1. trigonal Cu4Pt5 in P-3m1, No. 164, double counting: fixed, bands: pbesol, kelvin: 600: PBEsol+DMFT at 600 K with a fixed double counting magnetic-ion character at the poorer band edge in DMFT, set to 0 if gapless or if a wide band determines the gap 0.00 %
2. rhombohedral RhFe3NbHf in R3m, No. 160, double counting: fixed, bands: r2scan, kelvin: 600: r²SCAN+DMFT at 600 K with a fixed double counting magnetic-ion character at the poorer band edge in DMFT, set to 0 if gapless or if a wide band determines the gap 0.00 %